Q: What does r²SCAN+rVV10 give for the tantalum nickel antimonide TaNi2Sb2 [Pnma, no. 62]?
A: The unit cell volume is 381.6 Å³ and the number of atoms in the cell is 20.

Q: What does MACE-MPA-0 (machine-learned potential) give for the titanium molybdenum tungsten silicide Ti2MoWSi8 [C222, no. 21]?
A: The conventional cell volume is 329.0 Å³ and the number of formula units Z is 2.

Task: estimate the DFT-PBEsol result for the strontium selenide SrSe2 [C2/c, no. 15].
Answer: unit cell volume (Z = 4) 335.6 Å³ and volume per atom 27.97 Å³

Task: estimate the r²SCAN+D3(BJ)-ATM result for Zr2NbIr [Ama2].
Answer: unit cell volume (Z = 4) 297.5 Å³